compound  symmetry  method  remark  result
triclinic Bi14 Cr1 O24  P1, No. 1  r2SCAN shifted to the HSE06 gap  -  refractive index in the long-wavelength limit 2.29; optical dielectric constant 5.24; RI at 589 nm 2.39; birefringence in the long-wavelength limit 0.021; Δn at 589 nm 0.032; Abbe number 16
rhombohedral Na1 O14 S2 V3  R32, No. 155  r2SCAN shifted to the HSE06 gap  -  refractive index in the long-wavelength limit 2.04; optical dielectric constant 4.16; RI at 589 nm 2.12; birefringence in the long-wavelength limit 0.232; Δn at 589 nm 0.269; Abbe number 17
huntite-type DyAl3(BO3)4  -  r2SCAN shifted to the HSE06 gap  -  refractive index in the long-wavelength limit 1.72; optical dielectric constant 2.95; RI at 589 nm 1.73; birefringence in the long-wavelength limit 0.059; Δn at 589 nm 0.061; Abbe number 79
monoclinic Ba1 F1 O2  Cm, No. 8  r2SCAN shifted to the HSE06 gap  -  refractive index in the long-wavelength limit 1.70; optical dielectric constant 2.88; RI at 589 nm 1.88; birefringence in the long-wavelength limit 0.238; Δn at 589 nm 0.443; absorption threshold for vertical transitions at α = 1 μm⁻¹ 2.22 eV
trigonal O6 Pb1 Pt1 Pu1  P-31c, No. 163  r2SCAN shifted to the HSE06 gap with spin–orbit coupling  -  refractive index in the long-wavelength limit 2.40; optical dielectric constant 5.76; RI at 589 nm 2.53; birefringence in the long-wavelength limit 0.138; Δn at 589 nm 0.157; Abbe number 12
cubic Dy1 Li1 Rh1 Sb1  F-43m, No. 216  r2SCAN shifted to the HSE06 gap  4f levels left out  refractive index in the long-wavelength limit 4.10; optical dielectric constant 16.8; RI at 589 nm 4.34; absorption threshold for vertical transitions at α = 1 μm⁻¹ 1.35 eV; calculated absorption onset relative to the band gap 0.30 eV; absorption threshold for vertical transitions at α = 10 μm⁻¹ 1.39 eV
triclinic C12H9ClN2O  P-1, No. 2  r2SCAN+rVV10 shifted to the HSE06 gap  -  refractive index in the long-wavelength limit 1.85; optical dielectric constant 3.43; RI at 589 nm 1.92; birefringence in the long-wavelength limit 0.591; Δn at 589 nm 0.699; Abbe number 15
trigonal Cr1 O6 Sc1 Te1  P-31c, No. 163  r2SCAN+U shifted to the HSE06 gap  -  refractive index in the long-wavelength limit 2.01; optical dielectric constant 4.04; RI at 589 nm 2.05; birefringence in the long-wavelength limit 0.096; Δn at 589 nm 0.104; Abbe number 36
rhombohedral Ag1 Ba2 F1 O2  R-3m, No. 166  r2SCAN shifted to the HSE06 gap  -  refractive index in the long-wavelength limit 1.85; optical dielectric constant 3.44; RI at 589 nm 1.91; birefringence in the long-wavelength limit 0.035; Δn at 589 nm 0.046; Abbe number 21
rhombohedral Mn3 O8 Sn1  R-3m, No. 166  r2SCAN+U shifted to the HSE06 gap  -  refractive index in the long-wavelength limit 2.27; optical dielectric constant 5.13; RI at 589 nm 2.38; birefringence in the long-wavelength limit 0.085; Δn at 589 nm 0.108; Abbe number 15
Na3NiIn2O6  C2/m  r2SCAN+U shifted to the HSE06 gap  -  refractive index in the long-wavelength limit 2.02; optical dielectric constant 4.10; RI at 589 nm 2.20; birefringence in the long-wavelength limit 0.275; Δn at 589 nm 0.435; absorption threshold for vertical transitions at α = 1 μm⁻¹ 2.20 eV
orthorhombic Ba2 S5 Sn1 Zn1  Cmc21, No. 36  r2SCAN+rVV10 shifted to the HSE06 gap  -  refractive index in the long-wavelength limit 2.41; optical dielectric constant 5.80; RI at 589 nm 2.58; birefringence in the long-wavelength limit 0.076; Δn at 589 nm 0.118; absorption threshold for vertical transitions at α = 1 μm⁻¹ 1.83 eV
triclinic Fe1 Mg1 O7 P2  P-1, No. 2  r2SCAN+U shifted to the HSE06 gap  -  refractive index in the long-wavelength limit 1.66; optical dielectric constant 2.74; RI at 589 nm 1.67; birefringence in the long-wavelength limit 0.032; Δn at 589 nm 0.034; Abbe number 62
YAgSe2  P212121  r2SCAN shifted to the HSE06 gap  -  refractive index in the long-wavelength limit 2.69; optical dielectric constant 7.23; RI at 589 nm 2.97; birefringence in the long-wavelength limit 0.097; Δn at 589 nm 0.110; absorption threshold for vertical transitions at α = 1 μm⁻¹ 2.69 eV
orthorhombic H4 K2 Na1 Rb1  Cmcm, No. 63  r2SCAN shifted to the HSE06 gap  -  refractive index in the long-wavelength limit 1.58; optical dielectric constant 2.50; RI at 589 nm 1.63; birefringence in the long-wavelength limit 0.003; Δn at 589 nm 0.005; Abbe number 18
defect chalcopyrite HgGa2Te4  I-4  r2SCAN+rVV10 shifted to the HSE06 gap  -  refractive index in the long-wavelength limit 3.11; optical dielectric constant 9.69; RI at 589 nm 3.80; birefringence in the long-wavelength limit 0.024; Δn at 589 nm 0.114; absorption threshold for vertical transitions at α = 1 μm⁻¹ 1.59 eV
monoclinic C14H10Cl2N2  P21/c, No. 14  r2SCAN+rVV10 shifted to the HSE06 gap  -  refractive index in the long-wavelength limit 1.98; optical dielectric constant 3.92; RI at 589 nm 2.14; birefringence in the long-wavelength limit 0.640; Δn at 589 nm 0.853; Abbe number 6.2
orthorhombic F8 Mg2 Sr1 V1  Cmmm, No. 65  r2SCAN+U shifted to the HSE06 gap  -  refractive index in the long-wavelength limit 1.44; optical dielectric constant 2.08; RI at 589 nm 1.45; birefringence in the long-wavelength limit 0.033; Δn at 589 nm 0.035; Abbe number 88
KNa4F5  C2/m  r2SCAN shifted to the HSE06 gap  -  refractive index in the long-wavelength limit 1.35; optical dielectric constant 1.82; RI at 589 nm 1.36; birefringence in the long-wavelength limit 0.002; Δn at 589 nm 0.002; Abbe number 100
tetragonal F4 Po1  I41/amd, No. 141  r2SCAN shifted to the HSE06 gap with spin–orbit coupling  -  refractive index in the long-wavelength limit 1.85; optical dielectric constant 3.41; RI at 589 nm 1.89; birefringence in the long-wavelength limit 0.046; Δn at 589 nm 0.053; Abbe number 24
trigonal As1 Pb1 Rb1  P3m1, No. 156  r2SCAN shifted to the HSE06 gap with spin–orbit coupling  -  refractive index in the long-wavelength limit 3.43; optical dielectric constant 11.7; RI at 589 nm 3.41; birefringence in the long-wavelength limit 0.617; Δn at 589 nm 0.981; absorption threshold for vertical transitions at α = 1 μm⁻¹ 0.52 eV
LaAg5Cl8  I-4  r2SCAN shifted to the HSE06 gap  -  refractive index in the long-wavelength limit 1.99; optical dielectric constant 3.96; RI at 589 nm 2.04; birefringence in the long-wavelength limit 0.012; Δn at 589 nm 0.013; Abbe number 28
orthorhombic As1 Bi3 O7  C2221, No. 20  r2SCAN shifted to the HSE06 gap  -  refractive index in the long-wavelength limit 2.40; optical dielectric constant 5.77; RI at 589 nm 2.51; birefringence in the long-wavelength limit 0.044; Δn at 589 nm 0.049; Abbe number 16
monoclinic Ac2 Tb1 Te6 Tl3  C2/m, No. 12  r2SCAN+rVV10 shifted to the HSE06 gap  -  refractive index in the long-wavelength limit 2.88; optical dielectric constant 8.27; RI at 589 nm 3.30; birefringence in the long-wavelength limit 0.012; Δn at 589 nm 0.005; absorption threshold for vertical transitions at α = 1 μm⁻¹ 2.41 eV